Ga2NbHf [Amm2, No. 38] by r2SCAN → wavelength of the dip in reflectivity 460 nm, minimum reflectance of the dip 42 %
Y2CrAlC [P4/mmm] by r2SCAN → wavelength of the dip in reflectivity 440 nm, minimum reflectance of the dip 42 %
Ga4PdRhSr2 [Amm2, No. 38] by r2SCAN → wavelength of the dip in reflectivity 390 nm, minimum reflectance of the dip 38 %
Ga3Cu2Mg4 [C2/m, No. 12] by r2SCAN → wavelength of the dip in reflectivity 630 nm, minimum reflectance of the dip 65 %
ordered CaCu2As0.5P1.5 [P-4m2, No. 115] by r2SCAN → wavelength of the dip in reflectivity 580 nm, minimum reflectance of the dip 29 %
AuZr4N3 [P63/mmc] by r2SCAN → wavelength of the dip in reflectivity 550 nm, minimum reflectance of the dip 59 %
RhAg6F8 [R-3m, No. 166] by r2SCAN → wavelength of the dip in reflectivity 400 nm, minimum reflectance of the dip 11 %
Bi2LaO4Te [P4/mmm, No. 123] by r2SCAN → wavelength of the dip in reflectivity 670 nm, minimum reflectance of the dip 11 %
Cu4Y3Si4 [Immm, No. 71] by r2SCAN → wavelength of the dip in reflectivity 550 nm, minimum reflectance of the dip 45 %
Ga2Zn2Hf [Cmcm, No. 63] by r2SCAN → wavelength of the dip in reflectivity 500 nm, minimum reflectance of the dip 52 %
Rh5HfGe [P4/mmm, No. 123] by r2SCAN → wavelength of the dip in reflectivity 570 nm, minimum reflectance of the dip 49 %
SnHfScC [P63mc, No. 186] by r2SCAN → wavelength of the dip in reflectivity 740 nm, minimum reflectance of the dip 49 %
Sn6NiY2 [Cmmm, No. 65] by r2SCAN → wavelength of the dip in reflectivity 480 nm, minimum reflectance of the dip 53 %
SrLa3Pt8 [R3m] by r2SCAN → wavelength of the dip in reflectivity 490 nm, minimum reflectance of the dip 48 %
Rh12Ce4Si [Im-3m, No. 229] by r2SCAN → wavelength of the dip in reflectivity 650 nm, minimum reflectance of the dip 48 %